Simulation summary

r²SCAN gives Fe6Co (C2/m) an electrons per atom (filled shells, Fe 3d) of 6.8, a band centre from the Fermi level (filled shells, Fe 3d) of -2.42 eV, an electrons per atom (filled shells, Co 3d) of 7.8 and a band centre from the Fermi level (filled shells, Co 3d) of -2.52 eV.
MACE-MPA-0 (machine-learned potential) gives La<sub>3</sub>YC<sub>8</sub> (Immm, orthorhombic) a volume of 16.4 Å³/atom.
HSE gives In2TiO5 (Pnma) a calculated band gap of 3.69 eV.
r²SCAN+rVV10 and r²SCAN gives As<sub>2</sub>SeS<sub>2</sub> (P2<sub>1</sub>/c, monoclinic) a strongest Raman line of 74 cm-1, a strongest Raman line percent of area of 17, a strongest Raman line efficiency of 6200 ×10⁻⁹ per cm per sr, a total Raman efficiency of 36000 ×10⁻⁹ per cm per sr and a mean electronic permittivity of 8.29.
r²SCAN gives MnBe<sub>3</sub> (P4/mmm, tetragonal) a density of 3.93 g/cm³, an energy above competing phases of 72 meV/atom, a cohesive energy of 3.77 eV/atom and a states at Fermi level of 0.32 per eV per atom.
r²SCAN+rVV10 predicts that Au(111) on SiO2(100) (rutile structure) (remark: this method failed a lab check: a work of adhesion's change between two substrates) has a work of separation of 0.370 J/m², a work of adhesion (at most twice the metal's surface energy) of 0.366 J/m² and a contact angle of 134 degrees. When Au on SiO2 is measured, the work of adhesion is 0.227 J/m² (1353 K, liquid metal, in high vacuum, sessile drop).
r²SCAN gives CoRh4Ir4 (I4/mmm) a sizes of spin moments (with spin-orbit coupling, Co) of 1.94 μB and a sizes of spin moments (with spin-orbit coupling, Ir) of 0.15 μB.
r²SCAN gives NbO<sub>2</sub> (P2<sub>1</sub>/c, monoclinic) a field gradient Vzz (Nb) of -3.09 ×10²¹ V/m², a field gradient's asymmetry (Nb) of 0.51, a quadrupole coupling size (Nb) of 23.9 MHz and a highest NQR line (Nb) of 3.90 MHz.
GGA-PBEsol gives YGa4ScN6 (C2/m) a hole mass (harmonic mean over directions) of 0.410 m_e.
r²SCAN+U predicts that Cs<sub>2</sub>Mn<sub>3</sub>PuF<sub>12</sub> (C2/m, monoclinic) has a band centre from the Fermi level (filled shells, Pu 5f) of -1.61 eV, an electrons per atom (filled shells, F 2p) of 5.7 and a band centre from the Fermi level (filled shells, F 2p) of -5.21 eV.
r²SCAN gives CuAgIn<sub>2</sub> (Imm2, orthorhombic) a width of hyperbolic range of 0.00 eV and a mean interband ε2 from 800 to 2500 nm of 42.
r²SCAN+rVV10 predicts that C<sub>11</sub>H<sub>16</sub>Cl<sub>2</sub>N<sub>2</sub>OPd (C2, monoclinic) has a nearest neighbours (N–H) of 1.03 Å, a nearest neighbours (H–C) of 1.08 Å, a nearest neighbours (N–C) of 1.34 Å, a nearest neighbours (C–O) of 1.40 Å, a nearest neighbours (N–Pd) of 2.01 Å and a nearest neighbours (Pd–Cl) of 2.31 Å.
HSE predicts that As<sub>S</sub> in GaS (P-6m2, hexagonal) (Wyckoff position 2i (2/3, 1/3, 0.15)) has a transition level above valence band (0/-1) of 0.55 eV and a transition level below conduction band (0/-1) of 1.85 eV.
r²SCAN+rVV10 gives K<sub>4</sub>Ce<sub>3</sub>AcSe<sub>8</sub> (R-3m, rhombohedral) an energy above hull of 4 meV/atom, a cohesive energy of 4.68 eV/atom, a density of 4.68 g/cm³ and a formation energy with spin-orbit coupling of -2.038 eV/atom.
rev-vdW-DF2 gives Co<sub>2</sub>Si (Pnma, orthorhombic) an energy of formation of -0.44 eV/atom. Experimentally, it has a formation enthalpy of -114 kJ/mol (298 K).
r²SCAN+rVV10 gives a (001) slab of La<sub>5</sub>Al<sub>4</sub>Br<sub>4</sub> (I4/mcm, tetragonal) (terminated by a half layer of Br over Br) an outer atoms move out from slab middle (Br) of -0.25 Å.
r²SCAN shifted to the HSE06 gap predicts that Na<sub>4</sub>AgPd<sub>3</sub>O<sub>8</sub> (C2/m, monoclinic) has a refractive index at long wavelengths of 2.54, an electronic permittivity of 6.48, a refractive index at 589 nm of 3.28, a birefringence at long wavelengths of 0.570, a birefringence at 589 nm of 1.835 and an onset of direct absorption at 1 per μm of 2.04 eV.
r²SCAN gives Ba<sub>2</sub>MgIrO<sub>6</sub> (Fm-3m, cubic) (temp. 300 K) a frequency below which heat is carried in 100 nm grains (50%) of 81 cm-1 and a frequency below which heat is carried in 100 nm grains (90%) of 205 cm-1.
r²SCAN predicts that TiSnO4 (P-421m) has a density of 5.67 g/cm³, an energy above competing phases of 43 meV/atom and a cohesive energy of 5.77 eV/atom.
r²SCAN+D3 predicts that Ce7Ni3 (P63mc) (remark: it relaxed far from the starting structure) has a spin moment of Ce of 0.43 μB.
r²SCAN gives Ba<sub>2</sub>Hg<sub>3</sub>Sn (Cm, monoclinic) a mean Bader charge (Ba) of 1.28 e, a mean Bader charge (Hg) of -0.64 e and a mean Bader charge (Sn) of -0.65 e.
r²SCAN and r²SCAN+rVV10 gives HfCl<sub>4</sub> (P2/c, monoclinic) a static permittivity of 5.5.
r²SCAN with spin–orbit coupling predicts that electrons in the conduction band of NiPdSi (P-62m, hexagonal) (remark: The undoped crystal's own electrons and holes change the coefficient by 10 μV/K or more up to 10²¹ per cm³ at 300 K, up to 10²¹ at 600 K and up to 10²¹ at 900 K, and the second set's often at heavier doping and lower temperature too. Those values, of which some even have their sign reversed, hang on the overlap, and on giving electrons and holes the same relaxation time) has a Seebeck coefficient at 300 K (doping 1e+18 per cm³) of 10 μV/K, a Seebeck coefficient at 300 K (doping 1e+19 per cm³) of 10 μV/K, a Seebeck coefficient at 300 K (doping 1e+20 per cm³) of 10 μV/K and a Seebeck coefficient at 300 K (doping 1e+21 per cm³) of 11 μV/K.
r²SCAN predicts that TlPm(SeO<sub>4</sub>)<sub>2</sub> (C2/m, monoclinic) has an electron density of states mass of 0.88 m_e, an effective density of conduction states at 300 K of 2.1e+19 per cm³, a distance to the next conduction band of 0.96 eV, a hole mass of 2.7 m_e, a hole density of states mass of 4.0 m_e and an effective density of valence states at 300 K of 2e+20 per cm³.